DFT results

compound  space group  case  method  result
Sr2GeN2  Cmce  -  r2SCAN meta-GGA  real part of the dielectric function at 633 nm 6.7; imaginary part of the dielectric constant at a wavelength of 633 nm 1.9
Ba3W2O9  R-3c  vacancy on the tungsten sublattice  r2SCAN with HSE06 band edges  ZPL position for hole capture by a center of charge -2 2.80 eV; Franck-Condon shift dFC for capture of a hole by a center of charge -2 1.32 eV; Eem (radiative h⁺ capture, initial charge -2) 1.48 eV; PL FWHM (300 K, hole capture, initial charge -2) 0.70 eV